Within SevenNet-0 (machine-learned potential), Rh₂CdGe₃ in Fmm2 is found to have a unit cell volume of 407.9 Å³ and a number of atoms in the cell of 24.

WRh₂Al in P4/mmm was studied in r2SCAN+D3(BJ)-ATM, where its unit cell volume (4 atoms) equals 55.19 Å³.

Al₃AsSb₂ in P3m1 was studied in PET-OMat-S (machine-learned potential), where its unit cell volume (Z = 1) equals 167.6 Å³.

ErCoAl₃ in Pnma was studied in DFT (r2SCAN), where its unit cell volume equals 339.8 Å³, its number of formula units Z equals 4 and its volume per atom equals 16.99 Å³.